Computed values

According to r2SCAN+U+rVV10, Rb₃Na₃CrBr₈ [C2/m] has an opposite-spin valence band edge below the VBM of 1.68 eV and a width of the fully spin-polarized energy window above the CBM of 1.62 eV.

According to DFT-r2SCAN, CoNb₄S₈ [P6₃/mmc] has a Bader volume averaged over Co sites of 10.4 Å³, a Bader volume averaged over Nb sites of 12.9 Å³ and a Bader volume averaged over S sites of 21.3 Å³.

According to DFT-r2SCAN, BaPdIO₆ [C2] has a ΔE_f of -1.11 eV/atom.

At the DFT-r2SCAN level, CoPtO₂ [R3̄m] shows a volume of 10.2 Å^3/atom.

According to DFT-r2SCAN, Ca5InSi2 [I4/mcm] (remark: metallic, and in good metals electrons carry most of the heat) has a Pugh ratio (K/G) of 1.46, a compressional wave velocity of 5.24 km/s, a shear-wave speed c_s of 3.14 km/s, a mean acoustic wave velocity of 3.47 km/s, a Debye temperature of 337 K and a lower limit of lattice thermal conductivity of 0.68 W m-1 K-1.

According to r2SCAN+U, BiNiO₃ [R3̄] (remark: metallic, and in good metals electrons carry most of the heat) has a Pugh ratio (K/G) of 2.86, a compressional wave velocity of 4.95 km/s, a shear-wave speed c_s of 2.42 km/s, a mean acoustic wave velocity of 2.72 km/s, a Debye temperature of 348 K and a lower limit of lattice thermal conductivity of 1.0 W m-1 K-1.

According to PET-MAD-S 1.6 (machine-learned potential), NbWGe₂Si₂ [C2/m] (-0.8% biaxial strain in the (001) plane) has a volume of 14.6 Å^3/atom.

At the DFT-HSE06 level, In4AlAs5 [R3m] shows a theoretical minimum direct band gap of 0.713 eV.

According to r2SCAN+rVV10, HfSbS₄ [C2/m] has a ΔE_f of -0.98 eV/atom.

According to HSE06 with spin–orbit coupling, Ge0.75Si0.25/Sn0.125Si0.875 on Ge0.75Si0.25(001) has a conduction band offset ΔE_c (positive if lower in the first layer) of -0.407 eV and a theoretical band gap E_g of the first layer of 0.925 eV.

According to r2SCAN+U, MgTi₁₁O₂₀ [Cm] has a volume of 11.8 Å^3/atom.

At the DFT-r2SCAN level, the (110) cubic RbCdF₃ surface [Pm3̄m] (terminated by half a layer of F, with RbCdF beneath, from the bulk band edges) shows an E_vac − E_VBM of 7.52 eV.

According to DFT-r2SCAN, CuScS₂ [P3m1] has a total magnetic moment per atom of 0.00 Bohr magnetons per atom.

According to DFT-r2SCAN, NaGd3Ti2Sb2O14 [C2/m] has a μ_0M_s of 0.30 T.

According to DFT-r2SCAN, CuAuIn₂S₄ [Fmm2] has a frequency of the strongest IR mode of 286 cm-1, an IR intensity of the most intense mode of 693 km/mol, a total infrared absorption intensity of 1810 km/mol and a maximum polar LO phonon wavenumber of 352 cm-1.

According to r2SCAN+rVV10, Sn₄AsTe₂Se [P2/m] has a bare Drude plasma energy of 4.12 eV, an unscreened plasma energy (minimum over polarisation directions) of 3.91 eV, a lowest plasmon excitation energy of 15.30 eV, a localised surface plasmon Q factor (−ε_1/ε_2) for 633 nm light of 0.36, an absorptance averaged over the solar spectrum in the opaque limit of 33 % and a luminous transmittance T_lum for a 10 nm thin film of 11 %.